Task: estimate the DFT-r2SCAN result for Rb2Mg2O3 (space group P21/c).
Answer: Mg quadrupolar coupling magnitude 6.97 MHz and max. NQR freq. (Mg) 2.01 MHz

Q: What does PBEsol+DMFT give for Hf4NiSi (space group I422, #97)?
A: The maximum long-time d-shell magnetic moment in the paramagnetic phase is 0.066 μ_B, the largest instantaneous d-shell magnetic moment is 1.048 μ_B and the QP mass enhancement is 1.037.

Task: estimate the G0W0+BSE result for BaCuAlF6 (space group P312, #149) (at 1.5 GPa).
Answer: binding energy of the lowest Q = 0 exciton 2.846 eV

Q: What does DFT-r2SCAN give for LaPd4As2 (space group P42/mnm, #136)?
A: The La 5d contribution to N(E_F) in states per eV per La atom is 0.53, the La 4f contribution to N(E_F) in states per eV per La atom is 0.11, the Pd 4d contribution to N(E_F) in states per eV per Pd atom is 0.49, the As 4s contribution to N(E_F) in states per eV per As atom is 0.040 and the As 4p contribution to N(E_F) in states per eV per As atom is 0.64.

Q: What does DFT-r2SCAN give for AgAu4In (space group C2/m, #12)?
A: The plasma frequency is 7.87 eV, the root-mean-square Fermi velocity is 12.4 ×10⁵ m/s, the electrical resistivity times electron MFP is 10.1 ×10⁻¹⁶ Ω m², the lowest Drude plasma frequency is 7.46 eV, the ħω_p (max) is 8.16 eV and the resistivity scaling figure of merit ρλ for the best axis is 9.69 ×10⁻¹⁶ Ω m².

Q: What does DFT-r2SCAN give for WNiPd (space group Cmcm, #63)?
A: The W 5d contribution to N(E_F) in states per eV per W atom is 0.77, the Ni 3d contribution to N(E_F) in states per eV per Ni atom is 0.46 and the Pd 4d contribution to N(E_F) in states per eV per Pd atom is 0.29.

Q: What does r²SCAN+rVV10 give for the (001) surface of Ge8Se7S (space group P-1) (ending in 4 Ge over 4 Se, from the bulk band edges)?
A: The E_vac − E_CBM is 3.8 eV.

Q: What does r²SCAN+U+rVV10 give for RbSrCrCl6 (space group P-31c, #163)?
A: The average Rb Bader charge is 0.88 e, the average Sr Bader charge is 1.64 e, the average Cr Bader charge is 1.68 e and the average Cl Bader charge is -0.70 e.